[r2SCAN] Al2SnO5 (space group Cmcm): unit cell volume (Z = 4) = 350.1 Å³
[MACE-MPA-0 (machine-learned potential)] rhombohedral In2GaAlO6 (space group #146): cell volume V (hexagonal axes) = 329.8 Å³, number of formula units Z = 3, volume per atom = 10.99 Å³
[GFN1-xTB (tight binding)] trigonal InAl2P3 (space group #156): unit cell volume = 138.6 Å³, number of formula units Z = 1, volume per atom = 23.10 Å³
[r2SCAN] tetragonal Ta2IrB2 (space group #127): unit cell volume = 119.3 Å³, number of formula units Z = 2
[r2SCAN] hexagonal YPd2Al3 (space group #191): cell volume V = 104.6 Å³, number of atoms in the cell = 6
[PBE+U] triclinic MnAs3O9 (space group #2): conventional cell volume = 433.2 Å³, number of atoms in the cell = 26, volume per atom = 16.66 Å³
[r2SCAN] rhombohedral Ta2AuC (space group #166): cell volume (hexagonal axes) = 177.1 Å³, number of formula units Z = 3
[r2SCAN] Hf5C4N (space group Immm): volume of the unit cell = 246.6 Å³, number of formula units Z = 2
[r2SCAN] rhombohedral KSb(PO4)2 (space group #148): volume of the conventional unit cell (hexagonal axes) = 503.6 Å³, number of formula units Z = 3, volume per atom = 13.99 Å³
[PBE] gamma-NaFeO2: volume of the unit cell (16 atoms) = 226.7 Å³
[r2SCAN] cubic KNaSrSn (space group #216): volume of the conventional unit cell (Z = 4) = 531.2 Å³, volume per atom = 33.20 Å³
[r2SCAN] rhombohedral MoBe4C3 (space group #166): unit cell volume (hexagonal axes) = 183.4 Å³, number of atoms in the cell = 24
[PET-OMat-S (machine-learned potential)] w-BN (space group #186): conventional cell volume = 23.86 Å³, number of atoms in the cell = 4
[HSE06] ZnAc2O4 (space group I4/mmm): unit-cell volume = 207.5 Å³, number of formula units Z = 2
[r2SCAN] rhombohedral Li7Ir6In3 (space group #166): unit-cell volume (hexagonal axes) = 690.2 Å³, number of atoms in the cell = 48
[r²SCANh] NaZnN (space group Pmn21): unit cell volume (Z = 2) = 83.94 Å³, volume per atom = 13.99 Å³
[PBEsol] cubic Tl2LiAlH6 (space group #225): unit-cell volume = 469.4 Å³, number of formula units Z = 4, volume per atom = 11.73 Å³
[PBEsol] Ca2BiI (space group R-3m): cell volume (hexagonal axes, 12 atoms) = 413.1 Å³
[PET-OMAD-S (machine-learned potential)] Ti2TaIr (space group P4/mmm): cell volume V (4 atoms) = 62.28 Å³, volume per atom = 15.57 Å³
[LDA] rock-salt YN (space group Fm-3m): unit cell volume (Z = 4) = 112.0 Å³
[SevenNet-l3i5 (machine-learned potential)] tetragonal ZnIn2S4 (space group #82): unit cell volume = 350.1 Å³, number of atoms in the cell = 14
[PET-OMat-S (machine-learned potential)] IrRhPb4 (space group P4/mmm): unit cell volume = 151.0 Å³, number of formula units Z = 1
[r²SCAN+U] triclinic Ni16CoSi7O32 (space group #1): cell volume = 566.2 Å³, number of atoms in the cell = 56
[MACE-MPA-0 (machine-learned potential)] monoclinic Y3LuO3S3 (space group #6): unit cell volume = 194.9 Å³, number of formula units Z = 1